Simulation summary

NaLiO (Pnma)
functional: r²SCAN
unit cell volume (Z = 4): 116.9 Å³
volume per atom: 9.740 Å³

In₃Sn (I4/mmm)
functional: r²SCAN
unit cell volume (8 atoms): 212.8 Å³